DFT results

Formula & Space group & Case & Theory & Remark & Result \\
\hline
Mo$_{2}$WV$_{2}$ & R$\bar{3}$m, rhombohedral & - & r2SCAN & - & enthalpy of formation -0.1 eV per atom \\
Ni$_{2}$Sc$_{5}$ & Ibam, orthorhombic & - & r2SCAN & - & bare plasma frequency ω$_{pl}$ 1.85 eV; rms Fermi velocity ⟨v_F²⟩^(1/2) 1.66 ×10⁵ m/s; ρλ 26.0 ×10⁻¹⁶ Ω m²; lowest plasma frequency ω$_{p}$ 1.47 eV; ω$_{p}$,max 2.42 eV; resistivity–mean free path product along the best axis 16.2 ×10⁻¹⁶ Ω m² \\
Ni$_{8}$CoFe$_{2}$ & C2/m, monoclinic & - & PBEsol+DMFT & - & long-time d-shell moment in the paramagnet (maximum over sites) 2.346 μ_B; maximum instantaneous local moment of a d shell 2.642 μ_B \\
Sn$_{3}$RbSb$_{3}$ & P3m1, trigonal & - & HSE06 & - & total magnetic moment per atom 0.0 Bohr magnetons per atom \\
Sc$_{7}$GeS$_{5}$ & Cmcm, orthorhombic & (001) slab, terminated by Sc over S & r2SCAN & - & electron work function 3.3 eV \\
Y$_{2}$CSe & P6$_{3}$/mmc, hexagonal & - & r2SCAN & - & density of states effective mass for electrons 0.88 mₑ; 300 K effective density of conduction-band states N$_{C}$ 2.1e+19 cm⁻³; energy of the next conduction band above the lowest one 0.38 eV; effective mass of a hole (m*$_{h}$) 0.43 mₑ; hole density-of-states effective mass 0.65 mₑ; effective density of states for holes at T = 300 K 1.3e+19 cm⁻³ \\
InMgBa & Imm2, orthorhombic & - & r2SCAN & - & d$_{NN}$(Mg–In) 3.05 angstrom; d$_{NN}$(Ba–In) 3.62 angstrom; d$_{NN}$(Ba–Mg) 3.64 angstrom \\
NiGaO3 & P63/mmc & -1% biaxial strain in the (11-20) plane & r2SCAN & - & density of states N(E) averaged over approximately E$_{F}$ ± 0.2 eV 0.256 states/eV per atom; spin polarization ratio near the Fermi energy 100 %; maximum atom-resolved spin moment 1.020 μ_B; total energy per atom referenced to zero strain 0.928 meV atom⁻¹; avg. in-plane stress (+ = tension) -1.918 GPa \\
Ta$_{2}$O$_{5}$-TiO$_{2}$-GeO$_{2}$ glass (26.4 mol% TiO$_{2}$ and 18.6 mol% GeO$_{2}$, balance Ta$_{2}$O$_{5}$) & - & - & r²SCAN+rVV10 & a learned potential made the glass; this method failed its lab check; its conductivities tend to be low & κ$_{AF}$(600 K) 0.787 W m⁻¹ K⁻¹ \\
Sr2GaSbO6 & I4/m & Ho on Sr's site & r²SCAN with HSE06 band edges & 4f levels left out & trap level E$_{t}$ − E$_{v}$ (+1/0) 3.22 eV; trap depth E$_{c}$ − E$_{t}$ (+1/0) 0.01 eV \\
Sc$_{4}$Ba$_{3}$O$_{9}$ & R$\bar{3}$, rhombohedral & +3% biaxial strain in the (11-20) plane & PBEsol & - & wavenumber of the lowest-lying optical phonon at the Brillouin zone centre (negative if imaginary) 20.19 cm^-1; ⟨ε$_{∞}$⟩ 4.721; zero-frequency electronic refractive index (directional average) 2.173 \\
TiZnY$_{2}$O$_{6}$ & P2$_{1}$/c, monoclinic & - & r2SCAN & - & average Y Bader charge 2.24 e; average Zn Bader charge 1.36 e; average Ti Bader charge 2.31 e; average O Bader charge -1.36 e \\
LiB$_{6}$ & Pm$\bar{3}$m, cubic & - & r2SCAN & - & difference in reflectivity between polarization directions at a wavelength of 800 nm 0 points \\
orthorhombic K$_{2}$TiO$_{3}$ (potassium metatitanate) & Cmcm & - & r2SCAN & - & pressure coefficient of the band gap dE_g/dP -3.1 meV/GPa; computed change in band gap per unit volumetric strain 0.19 eV; computed volume deformation potential of the minimum direct band gap 0.19 eV; B 60.4 GPa \\
Bi$_{7}$Na$_{3}$K$_{3}$Te$_{14}$ & R$\bar{3}$, rhombohedral & (10$\bar{1}$1) slab & r²SCAN+rVV10 & - & electron work function 5.0 eV \\
Ag$_{4}$TeSe$_{2}$ & P1, triclinic & - & r²SCAN+rVV10 & - & crystal density 7.61 g/cm³; decomposition energy (negative if stable) 47 meV atom⁻¹; cohesion energy 3.00 eV per atom \\